At the r2SCAN+rVV10 level, triclinic TlSbSeS (P-1, #2) shows a CBM effective mass of 0.34 m_0.

According to DFT-LDA, neutral V_P (next to 3 Ga and 1 In) in trigonal InGaP2 (P3m1, #156) (36-atom supercell, referenced to the pure elements) (remark: doubtful: it includes the strain energy of another functional's geometry) has an E_f of 3.0 eV.

At the HSE06 + SOC level, tetragonal In2Te5 (I4/m, #87) shows a S (undoped, τ ∝ 1/DOS, 900 K) of -548 uV/K.

At the HSE06 hybrid DFT level, V_O in amorphous Hf0.1667Si0.1667O0.6667 (remark: this method failed its lab check; a learned potential made the glass) shows a standard deviation over sites of the +2/+1 transition level above the valence band edge of 0.39 eV, a standard deviation over sites of the +1/0 transition level above the valence band edge of 0.58 eV, a standard deviation over sites of the 0/-1 transition level above the valence band edge of 0.25 eV, a standard deviation over sites of the -1/-2 transition level above the valence band edge of 0.48 eV, a standard deviation over sites of the +2/0 transition level above the valence band edge of 0.38 eV and a standard deviation over sites of the 0/-2 transition level above the valence band edge of 0.21 eV.

According to SevenNet-0 (machine-learned potential), hexagonal IrCu15 (P-6m2, #187) has a GH of 43.84 GPa, an aggregate Young's modulus Y (VRH) of 119.7 GPa, a C11 of 211.0 GPa, a C12 of 125.3 GPa, a C13 of 108.5 GPa and a C33 of 228.8 GPa.

At the r2SCAN meta-GGA level, LiBa2Fe2N3 (C2/c) shows a VB1–VB2 splitting in the spin channel of the VBM of 0.83 eV.

According to r2SCAN meta-GGA, monoclinic Pd4InGaAl4 (C2/m, #12) (at p = 6 GPa) has a density of electronic states g(E) within roughly 0.2 eV on either side of the Fermi level of 0.230 states/eV per atom.

At the r2SCAN shifted to the HSE06 gap level, BaSiH6 (R-3m) shows a threshold energy for direct absorption of 1 per micrometer of 4.12 eV, a calculated absorption onset energy minus bandgap of 1.10 eV, a threshold energy for direct absorption of 10 per micrometer of 4.64 eV, a direct contribution to the absorption coefficient at 589 nm of 0.00 per μm and a theoretical maximum power conversion efficiency of a 0.5 μm thick solar cell from direct absorption of 0.0 %.

According to r2SCAN meta-GGA, Ca5Pd4Pt (P4/mmm) has a density of states at the Fermi level of 0.27 per eV per atom.

At the r2SCAN meta-GGA level, a random alloy of (InxDy1−x)2O3 (x = 0.75) (Ia-3, #206) shows an enthalpy of formation of -2.3 eV/atom.

At the r2SCAN meta-GGA level, orthorhombic La2Al3Sn (Pmm2, #25) shows an EFG Vzz (Sn) of -5.32 ×10²¹ V/m² and an asymmetry parameter of the electric field gradient at Sn of 0.01.

At the r2SCAN+rVV10 with HSE06 band edges level, Al_Zn in orthorhombic ZnMoTeO6 (P2_12_12, #18) (defect formation energy minimized over growth conditions) (remark: further charges may be stable) shows a formation energy E_f of the defect with charge +1 for a Fermi level at the top of the valence band of -1.94 eV and a formation energy E_f of the defect with charge 0 for a Fermi level at the top of the valence band of 1.26 eV.

According to r2SCAN meta-GGA, AgAu2Sn6 (C2/m) has a width of the photon-energy range with hyperbolic dispersion of 0.00 eV and an average imaginary part of the interband relative permittivity (800–2500 nm) of 62.

According to r2SCAN+U, triclinic BiMnO(PO4) (P-1, #2) has an average self-force constant of Bi of 229 N/m, an average self-force constant of Mn of 134 N/m, an average self-force constant of P of 961 N/m and an average self-force constant of O of 285 N/m.

At the r2SCAN+rVV10 level, rhombohedral CaLaBiTe (R3m, #160) shows a Ca–Bi nearest-neighbor distance of 3.22 Å, a La–Bi nearest-neighbor distance of 3.23 Å and a Ca–Te nearest-neighbor distance of 3.26 Å.

According to r2SCAN+U+rVV10, monoclinic TlTi2Br6 (C2/m, #12) has a CBM effective mass of 3.70 m_0.